Calculated properties

PET-OMat-S (machine-learned potential) predicts that RbNaTeBr₆ (P312) has a unit cell volume (9 atoms) of 371.7 Å³. r2SCAN+rVV10 gives BaMg₂PbSn (P4/nmm) a volume of the conventional unit cell of 293.6 Å³ and a number of formula units Z of 2. r2SCAN+rVV10 predicts that K₂PdVS₄ (Fddd) has a unit cell volume (Z = 8) of 1544 Å³. DFT-PBEsol gives Y₄PdZn (P4/mmm) a volume of the unit cell of 149.5 Å³, a number of formula units Z of 1 and a volume per atom of 24.91 Å³. DFT-r2SCAN predicts that LiMg₂₄Zr₄ (I4̄3m) has a unit cell volume (Z = 2) of 1299 Å³. DFT-r2SCAN gives AgZrO₃ (Pc) a unit cell volume of 1023 Å³ and a number of formula units Z of 16. DFT-r2SCAN gives BaMgS₂ (Pmmn) a unit cell volume (Z = 2) of 204.1 Å³ and a volume per atom of 25.51 Å³. DFT-PBEsol predicts that L12 TaCo₃ (Pm3̄m) has a cell volume (4 atoms) of 46.18 Å³. DFT-r2SCAN gives alpha-tin a unit cell volume (8 atoms) of 282.9 Å³. DFT-PBE predicts that TaNb₃N₄ (Cmmm) has a volume of the unit cell of 172.7 Å³ and a number of formula units Z of 2. DFT (LDA) gives Ir₂Ni₄In₂BC (I4/mmm) a cell volume (Z = 2) of 242.7 Å³. DFT-PBEsol gives TaAu (Cmme) a cell volume V (8 atoms) of 137.7 Å³. AM05 predicts that LaTiO₂Se (P4/mmm) has a cell volume V (5 atoms) of 79.89 Å³. DFT-r2SCAN gives La₃Ir (Cmcm) a volume of the unit cell (Z = 4) of 511.0 Å³. rVV10 predicts that C₁₈H₁₂N₂O₂ (C2) (remark: doubtful: the cell isn't fully relaxed) has a unit cell volume (Z = 2) of 667.0 Å³. r2SCAN+rVV10 predicts that Heusler LiNi₂Sn has a cell volume V of 207.5 Å³ and a number of formula units Z of 4.